First-principles data

monoclinic CsK2TlCl4 (P2/m), +0.5% biaxial strain in the (010) plane / PET-OMat-S (machine-learned potential) / strain energy 0.136 meV/atom / average in-plane stress (tensile positive) 0.126 GPa
CaPtGeSi (Cmcm) / DFT (r2SCAN) (remark: metallic, and in good metals electrons carry most of the heat) / bulk-to-shear modulus ratio 2.70 / longitudinal elastic wave velocity (vl) 4.47 km s⁻¹ / transverse wave speed cT 2.23 km s⁻¹ / mean acoustic wave velocity 2.50 km s⁻¹ / Debye temperature θD 277 K / κph,min 0.69 W/(m·K)
monoclinic LiAgV2O4F4 (P2/c), hole-type charge carriers / r2SCAN+SOC (remark: The holes are so heavy that they may hop rather than move in bands, which the calculation assumes) / highest power factor normalised by the relaxation time at 300 K 3.5 ×10¹⁰ W/(m K² s) / highest power factor normalised by the relaxation time at 600 K 4.6 ×10¹⁰ W/(m K² s) / highest power factor normalised by the relaxation time at 900 K 5.2 ×10¹⁰ W/(m K² s)
rhombohedral TiV2MoO6 (R3) / r2SCAN+U / modulus of elasticity in shear 50.3 GPa / Young's modulus E 139 GPa / Poisson ratio (ν) 0.39 / ρ_calc 5.28 g cm⁻³ / bulk modulus under hydrostatic loading 203 GPa / universal anisotropic index 3.1
rhombohedral BiAlO3 (R3c) / DFT (r2SCAN) / no 2.351 / nc 2.289
monoclinic Pt5Ge (C2/m) / DFT (r2SCAN) / wavenumber of the lowest-lying optical phonon at the Brillouin zone centre (negative if imaginary) 18.43 cm⁻¹
orthorhombic Hf2Zn3Al3 (Pmmm), Ga dopant on a Zn site (GaZn) (next to 4 Al, 4 Hf and 4 Zn), 1 in 12 / DFT (PBEsol) / electronic DOS in a window of about ±0.4 eV centered on the Fermi energy 0.278 states/eV per atom
hexagonal dihafnium sulfide (P63/mmc), -1.2% uniaxial strain along [11-20] / hybrid DFT (HSE06) / strain energy 1.737 meV/atom / uniaxial stress σ (positive in tension) -2.384 GPa